{"formula": "Fd-3m HfW2(100) with a Pnma TiSi(110) overlayer", "xc": "r2SCAN+rVV10", "work of separation per unit area [J m⁻²]": 4.32, "shortest interatomic distance across the interface [Å]": 2.35, "CPD [eV]": -0.03}
{"formula": "Rb2HgO2", "sg": "I4/mmm", "xc": "DFT-r2SCAN", "single-axis rms displacement u_rms (Rb, 298 K) [Å]": 0.139, "single-axis rms displacement u_rms (Hg, 298 K) [Å]": 0.132, "single-axis rms displacement u_rms (O, 298 K) [Å]": 0.148}
{"formula": "Rh2HgSe4", "sg": "Fd-3m", "xc": "DFT-r2SCAN", "n(Hg 5d) per atom summed over filled states": 9.9, "band center ε_5d − E_VBM of occupied Hg states [eV]": -7.01, "n(Rh 4d) per atom summed over filled states": 8.0, "band center ε_4d − E_VBM of occupied Rh states [eV]": -2.38, "n(Se 4p) per atom summed over filled states": 4.4, "band center ε_4p − E_VBM of occupied Se states [eV]": -3.25}
{"formula": "V5Sb4", "sg": "I4/m", "xc": "DFT-r2SCAN", "second-order elastic constant C11 [GPa]": 101, "second-order elastic constant C12 [GPa]": 56.1, "second-order elastic constant C13 [GPa]": 36.3, "second-order elastic constant C33 [GPa]": 112, "second-order elastic constant C44 [GPa]": 46.3, "second-order elastic constant C66 [GPa]": 48.0}
{"formula": "MgGa2O4", "sg": "P4122", "case": "Li on Mg's site, in the growth that favours it most", "xc": "r2SCAN with HSE06 band edges", "defect formation energy at mid-gap [eV]": 0.93}
{"formula": "Hf14ZrWO32", "sg": "P1", "case": "(101) surface", "xc": "DFT-r2SCAN", "γ_surf [J m⁻²]": 1.56}
{"formula": "In4RhYb", "sg": "Pmma", "xc": "DFT-r2SCAN", "plasma frequency [eV]": 3.21, "r.m.s. Fermi speed [×10⁵ m/s]": 4.89, "interconnect figure of merit ρλ [×10⁻¹⁶ Ω m²]": 25.2, "minimum plasma frequency [eV]": 2.97, "ħω_p (max) [eV]": 3.63, "resistivity scaling figure of merit ρλ for the best axis [×10⁻¹⁶ Ω m²]": 20.6}
{"formula": "LaP5", "sg": "P21/m", "case": "at 600 K", "xc": "DFT-r2SCAN", "cubic anharmonic force as a percentage of the harmonic force at classical thermal displacements": 24, "four-phonon percentage of the total scattering rate of heat-carrying phonons": 16, "percentage of κ_lat carried by phonon coherences": 20}
{"formula": "C14H18Cl4MoN2", "sg": "C2/m", "xc": "DFT-HSE06", "calculated E_g^dir [eV]": 1.78}
{"formula": "Ga12Mg17", "sg": "I-43m", "xc": "DFT-r2SCAN", "shear elastic modulus [GPa]": 20.8, "Young's modulus (Y) [GPa]": 55.0, "Poisson ratio (ν)": 0.32, "crystallographic density D_x [g/cm^3]": 3.72, "bulk modulus B [GPa]": 51.3, "universal anisotropy": 0.32}
{"formula": "LiKS", "sg": "P63/mmc", "xc": "LMBJ", "calculated energy band gap [eV]": 4.98}
{"formula": "NpCs2Br6", "sg": "Fm-3m", "xc": "r2SCAN+rVV10", "calculated E_g^dir [eV]": 1.73, "calculated fundamental gap including spin–orbit effects [eV]": 1.55}
{"formula": "Al3Ga4AgSr2", "sg": "P-4m2", "xc": "DFT-r2SCAN", "ΔE_f [eV atom⁻¹]": -0.39}
{"formula": "In2SrBa2O6 (101)", "sg": "I4/mmm", "case": "top layer InO, then O", "xc": "DFT-r2SCAN", "γ_surf [J m⁻²]": 0.85}
{"formula": "Ti2Cu2Tb2Ba2O11", "sg": "P4/mmm", "xc": "r2SCAN and PBEsol+U", "remark": "has imaginary modes", "ε_∞": 6.57, "refractive index (RI)": 2.56, "linear birefringence": 0.360, "optical reflectivity at photon energies below E_g": 0.192, "optical polarizability [Å³ per formula unit]": 36.5, "frequency of the highest polar LO mode [cm⁻¹]": 790}
{"formula": "La2NCl", "sg": "R-3m", "xc": "DFT-r2SCAN", "reflectance (λ = 450 nm) [%]": 10, "reflectance (λ = 550 nm) [%]": 47, "reflectance (λ = 633 nm) [%]": 63, "reflectance (λ = 650 nm) [%]": 64}
{"formula": "AlNiTi2", "sg": "I4/mmm", "case": "neutral aluminum-on-nickel antisite (Al_Ni), 32-atom cell", "xc": "DFT-HSE06", "electronic density of states near the Fermi level (within about 0.4 eV) [states/eV per atom]": 0.664}
{"formula": "ordered Mg0.75Zn0.25O", "sg": "Pm-3m", "xc": "DFT-r2SCAN", "shortest Mg–O distance [Å]": 2.11, "shortest Zn–O distance [Å]": 2.11}
{"formula": "K2Np3O14Te2", "sg": "P-1", "xc": "r2SCAN shifted to the HSE06 gap", "refractive index n (λ → ∞)": 1.90, "ε_∞": 3.63, "index of refraction at 589 nm": 1.95, "static electronic birefringence": 0.114, "double refraction for 589 nm light": 0.130, "Abbe number": 26}
{"formula": "chalcopyrite cadmium tin diarsenide", "case": "antimony incorporated on the tin sublattice (Sb_Sn), in the growth that favours it most", "xc": "r2SCAN+rVV10 with HSE06 band edges", "formation energy E_f of the defect with charge +1 for a Fermi level at the top of the valence band [eV]": 0.20, "formation energy E_f of the defect with charge 0 for a Fermi level at the top of the valence band [eV]": 0.47}
{"formula": "ZnMgSSe", "sg": "P63mc", "xc": "PET-MAD-S 1.6 (machine-learned potential)", "volume [Å3/atom]": 22.8}
{"formula": "GaPtRuNb", "sg": "I-4m2", "xc": "DFT-r2SCAN", "average QTAIM charge of Nb [e]": 1.41, "average QTAIM charge of Ru [e]": -0.58, "average QTAIM charge of Pt [e]": -1.15, "average QTAIM charge of Ga [e]": 0.32}
{"formula": "CoRbAsO4", "sg": "R-3", "xc": "r2SCAN+U", "in-plane electron effective mass m*_ab [m_e]": 0.42, "electron effective mass m_e* along the c direction [m_e]": 0.54}
{"formula": "In5Ni2La4", "sg": "P2/m", "xc": "DFT-r2SCAN", "interband imaginary permittivity ε″ at 0.5 eV": 78, "interband imaginary permittivity ε″ at 0.75 eV": 53, "interband imaginary permittivity ε″ at 1 eV": 36, "interband imaginary permittivity ε″ at 1.25 eV": 28, "interband imaginary permittivity ε″ at 1.5 eV": 24, "interband imaginary permittivity ε″ at 2 eV": 17}